DFT-PBEsol run on Yb2H3Br [P-3m1, no. 164] finished: unit cell volume (Z = 1) = 80.61 Å³
TPSS run on YAg2Al3 [P6/mmm, no. 191] finished: unit cell volume = 111.8 Å³, number of atoms in the cell = 6
DFT-r2SCAN run on La2AlWN5 [P212121, no. 19] finished: volume of the unit cell = 550.4 Å³, number of atoms in the cell = 36
EAM (force field) run on PtNi2Cu3 [Pm, no. 6] finished: cell volume V (Z = 1) = 69.60 Å³
DFT-r2SCAN run on YbPdAg4 [F-43m, no. 216] finished: cell volume V = 455.6 Å³, number of formula units Z = 4
DFT-r2SCAN run on RbKSn4 [Imm2, no. 44] finished: unit cell volume (12 atoms) = 408.4 Å³
PBEsol+D3 run on LiIS3 [P63, no. 173] finished: unit cell volume (10 atoms) = 311.6 Å³
DFT-r2SCAN run on SrIr2Al9 [P6/mmm, no. 191] finished: cell volume (12 atoms) = 229.0 Å³
DFT (LDA) run on MgLuAu2Zn2 [P-3m1, no. 164] finished: unit cell volume = 104.2 Å³, number of atoms in the cell = 6
MACE-MPA-0 (machine-learned potential) run on gallium tantalate [Pmc21, no. 26] finished: unit cell volume (Z = 2) = 151.7 Å³, volume per atom = 12.64 Å³
DFT-r2SCAN run on dinickel boride [I4/mcm, no. 140] finished: unit cell volume (12 atoms) = 102.3 Å³
PET-MAD-S 1.6 (machine-learned potential) run on Pb2CdSnS4 [I4/mmm, no. 139] finished: conventional cell volume (Z = 4) = 792.3 Å³